Simulation summary

La2MnTaN5 (space group Cmc21)
functional: DFT-r2SCAN
cell volume V: 495.0 Å³
number of formula units Z: 4

Ba<sub>2</sub>CuPd<sub>3</sub>Zn<sub>4</sub> (space group C222, no. 21)
functional: DFT-PBEsol
cell volume (Z = 2): 402.1 Å³
volume per atom: 20.10 Å³

MoO<sub>6</sub>Re (space group P6/mmm, no. 191)
functional: DFT-PBEsol
unit cell volume: 354.6 Å³
number of formula units Z: 3

MgS<sub>5</sub>Zn<sub>4</sub> (space group R3m, no. 160)
functional: SevenNet-0 (machine-learned potential)
cell volume V (hexagonal axes, 30 atoms): 623.6 Å³

RbSbTe<sub>2</sub> (space group R3m, no. 160)
functional: r²SCAN+D4
volume of the unit cell (hexagonal axes, 12 atoms): 447.6 Å³
volume per atom: 37.30 Å³

hexagonal B<sub>2</sub>Mg
functional: DFT-PBEsol
cell volume V (3 atoms): 28.42 Å³
volume per atom: 9.473 Å³

BaMnO<sub>8</sub>S<sub>2</sub> (space group C2/m, no. 12)
functional: r²SCAN+U
conventional cell volume (24 atoms): 350.9 Å³

F<sub>18</sub>Nb<sub>2</sub>TaZn<sub>3</sub> (space group Immm, no. 71)
functional: DFT-PBEsol
cell volume (48 atoms): 763.5 Å³

CdHgTe<sub>2</sub> (space group P3m1, no. 156)
functional: PET-MAD-S 1.6+D3(BJ) (machine-learned potential)
volume of the unit cell: 139.0 Å³
number of atoms in the cell: 4
volume per atom: 34.74 Å³

NiPt<sub>2</sub>Si<sub>6</sub> (space group P-3m1, no. 164)
functional: DFT-r2SCAN
unit cell volume: 135.6 Å³
number of formula units Z: 1

rhombohedral Rb2KAg3Bi2 (space group R-3m)
functional: r²SCAN+rVV10
volume of the unit cell (hexagonal axes, Z = 3): 797.0 Å³
volume per atom: 33.21 Å³

CdO (space group Fm-3m, no. 225)
functional: optB88-vdW
unit cell volume: 106.0 Å³
number of formula units Z: 4

As<sub>2</sub>O<sub>3</sub> (space group P31c, no. 159)
functional: DFT-PBEsol
remark: doubtful: two programs disagree under PBEsol
unit cell volume (Z = 4): 300.4 Å³
volume per atom: 15.02 Å³

zinc-blende GaSb (space group F-43m)
functional: DFT-PBEsol
unit cell volume (8 atoms): 228.6 Å³

CuCN (space group P6mm)
functional: DFT-r2SCAN
cell volume V: 47.28 Å³
number of formula units Z: 1

LaPd<sub>5</sub>Sc<sub>4</sub> (space group P4/mmm, no. 123)
functional: DFT-r2SCAN
unit cell volume (10 atoms): 190.3 Å³
volume per atom: 19.03 Å³